DFT results

| formula | space group | case | functional | result | expt. |
|---|---|---|---|---|---|
| HfTa₂C₃ | I4/mmm | - | SevenNet-l3i5 (machine-learned potential) | softest optical mode frequency at q = 0 (negative if unstable) 103.0 cm^-1 | - |
| rocksalt NaCl | - | -1.6% strain applied along the [110] axis | DFT-PBEsol | softest optical mode frequency at q = 0 (negative if unstable) 168.7 cm^-1 | - |
| hcp Mg | - | under biaxial strain of +4.5% in the (101̄0) plane, other dimensions fixed | DFT-PBEsol | softest optical mode frequency at q = 0 (negative if unstable) 105.8 cm^-1; EPC constant λ 0.312; electron mean free path at room temperature 21.19 nm | unstrained Mg (hcp, P63/mmc): electron–phonon coupling constant 0.29 (tunnelling, proximity tunnel effect) |
| α-MoB₂ | P6/mmm | - | PET-OMAD-S (machine-learned potential) | softest optical mode frequency at q = 0 (negative if unstable) 301.0 cm^-1 | - |
| fluorite-type CoSi2 | Fm-3m | +1.5% uniaxial strain along [001], other dimensions held | PBE+rVV10L | softest optical mode frequency at q = 0 (negative if unstable) 310.7 cm^-1 | - |
| CuAlO2 | R3m | - | SevenNet-0 (machine-learned potential) | softest optical mode frequency at q = 0 (negative if unstable) 66.79 cm^-1 | - |
| Mg₃NF₃ | Pm3̄m | +1.2% equibiaxial strain in (111) | PET-OMAD-S (machine-learned potential) | softest optical mode frequency at q = 0 (negative if unstable) 185.0 cm^-1; average κ_L at room temperature 16.79 W/m-K; κ_L (⊥ c, 300 K) 16.81 W/m-K; κ_L,c(300 K) 16.74 W/m-K; isotropic average of the lattice thermal conductivity tensor at room temperature in the absence of isotopic disorder 17.16 W/m-K | - |
| inverse perovskite Sc₃InC | - | - | DFT-PBE | softest optical mode frequency at q = 0 (negative if unstable) 135.3 cm^-1 | - |